Simulation summary

Rb₃TlO₂ (Pmmn, orthorhombic) by r2SCAN+rVV10 => Pugh's ratio B/G 1.95, longitudinal sound velocity 2.48 km s⁻¹, vt 1.37 km s⁻¹, Debye velocity 1.53 km s⁻¹, θD 152 K, minimum phonon thermal conductivity 0.32 W/m-K
cubic MnS(100)/orthorhombic ZnSiN₂(010) interface by r2SCAN+rVV10 with HSE06 band edges => VBM of the film relative to the substrate 1.13 eV, CBM of the film relative to the substrate -0.93 eV
C₂₀H₁₇F₅N₂O₂ (P1, triclinic) by r2SCAN+rVV10 => Pugh's ratio B/G 1.99, longitudinal sound velocity 3.45 km s⁻¹, vt 1.89 km s⁻¹, Debye velocity 2.11 km s⁻¹, θD 299 K, minimum phonon thermal conductivity 0.91 W/m-K
YRuGe (Pnma) by r²SCAN => average Bader volume per Y atom 15.1 Å³, average Bader volume per Ru atom 21.6 Å³, average Bader volume per Ge atom 19.2 Å³
Bi₄Ti₃O₁₂ (Cc, monoclinic) by r²SCAN => Fröhlich electron-phonon coupling parameter for holes 5.22, Eb (hole polaron) 309 meV, mean longitudinal optical phonon energy 56 meV
La2NiAg2 (C2/m) by r²SCAN => N_5d(EF) of La in states/(eV·La atom) 0.85, N_4f(EF) of La in states/(eV·La atom) 0.076, N_3d(EF) of Ni in states/(eV·Ni atom) 0.26, N_4d(EF) of Ag in states/(eV·Ag atom) 0.038
Ni2O(PO4) (Pnma) by r2SCAN+U => N_3d(EF) of Ni in states/(eV·Ni atom) 0.22, N_3p(EF) of P in states/(eV·P atom) 0.006, N_2p(EF) of O in states/(eV·O atom) 0.21
Y2ZrO5 (Pnma) by HSE => κL along the highest-κL direction (HSE06, 300 K) 7.30 W/m-K
C₇H₁₀NO₅P (P1̄, triclinic) by N12 => computed VBM–CBM gap 3.53 eV
cubic SrZrO₃(110) surface (Pm3̄m, cubic), terminated by a half-occupied layer of O, with SrZrO beneath by r²SCAN => energy of occupied surface states above the valence band maximum 0.24 eV, average surface stress (fxx + fyy)/2 (positive in tension) 2.1 N/m
RbNaScF5 (C2/c) by r²SCAN => Rb 4p PDOS per atom integrated over occupied states 6.0, occupied Rb 4p band centre relative to the VBM -6.51 eV, Sc 3d PDOS per atom integrated over occupied states 1.0, occupied Sc 3d band centre relative to the VBM -1.71 eV, F 2p PDOS per atom integrated over occupied states 5.7, occupied F 2p band centre relative to the VBM -0.95 eV
MnTa4S8 (P63/mmc), (0001) surface, ending in half a plane of Mn over 4 S by r²SCAN => average surface stress (fxx + fyy)/2 (positive in tension) -0.2 N/m
TiVCr₂N₄ (Pmm2, orthorhombic) by r²SCAN (remark: doubtful) => average DOS within approximately ±0.2 eV of the Fermi level 0.273 states/eV per atom, spin polarization P close to the Fermi level -77.13 %, largest on-site spin moment 2.557 Bohr magnetons
MgPSeS2 (C2/m) by r2SCAN+rVV10 => elastic shear modulus 17.6 GPa, E-modulus 43.8 GPa, Poisson's ratio σ 0.24, theoretical density 2.98 g cm⁻³, hydrostatic bulk modulus 22.5 GPa, A^U 6.0
Pt₃Ge₂ (Pnma, orthorhombic) by r²SCAN => phonon free energy at 50 K 23 meV/atom, phonon free energy at 100 K 17 meV/atom, phonon free energy at 200 K -8 meV/atom, phonon free energy at 298 K -45 meV/atom, phonon free energy at 600 K -202 meV/atom, phonon free energy at 1000 K -469 meV/atom
C5H9Cl5MoNO2 (P21) by r2SCAN+rVV10 => Js 0.039 T
amorphous As26Ge14S60 by r2SCAN+rVV10 (remark: a learned potential made the glass; this method failed its lab check; its conductivities tend to be low) => κAF(300 K) 0.191 W/m-K, thermal diffusivity at 300 K 0.141 mm²/s
Sr₂FeRhO₆ (R3̄, rhombohedral) by r2SCAN+U => ε2 at 0.5 eV excluding the intraband (Drude) term 3.0, ε2 at 0.75 eV excluding the intraband (Drude) term 0.74, ε2 at 1 eV excluding the intraband (Drude) term 1.1, ε2 at 1.25 eV excluding the intraband (Drude) term 2.6, ε2 at 1.5 eV excluding the intraband (Drude) term 5.5, ε2 at 2 eV excluding the intraband (Drude) term 3.9
AgIO₃ (R3m, rhombohedral) by r2SCAN+D4 => harmonic mean of the directional hole effective masses 0.495 m₀
Sc2SiTe (I41/amd), temperature: 300 by Boltzmann equation in the hybrid HSE06 => phonon ⟨Γ/ω⟩ at 300 K (HSE06, BTE) 1.23 %, relative weight of the Wigner coherence term in κ_lat at 300 K (BTE with the HSE06 hybrid functional) 1.69 %
Mn₂Zn₃Sb₄ (Cm, monoclinic) by r2SCAN+rVV10 => maximum on-site magnetic moment 4.22 Bohr magnetons, abs((N_↑ − N_↓)/(N_↑ + N_↓)) at EF 5 %
Na₄Cd₃(CO₃)₄(OH)₂ (P2₁/c, monoclinic) by r2SCAN+rVV10 => a-axis hole mass mh,a 2.6 m₀, hole effective mass mh* normal to the (001) plane 4.8 m₀, hole effective mass along the b axis 5.7 m₀
YAgS₂ (P3m1, trigonal) by r²SCAN => average volume per atom 23.3 Å^3/atom
CmS2Br2 (C2/m) by r2SCAN+rVV10 => effective mass of electrons 10.00 m₀